With r²SCAN+U, we obtain for Ba$_8$Fe$_8$O$_{21}$ in P1, no. 1 a total magnetic moment of 0.00 μB/formula unit.
With DFT-PBE, we obtain for CoIn$_2$Ni in P4/mmm, no. 123 (remark: another spin order may be lower) a magnetic moment per formula unit of 0.93 μB.
With DFT-r2SCAN, we obtain for CsCl-type ruthenium monosilicide a total spin moment of 0.00 μB per formula unit.
With r²SCAN+rVV10, we obtain for Cs$_3$Ca$_2$MgBi$_3$ in Pmmn, no. 59 a total magnetic moment of 0.00 μB per formula unit.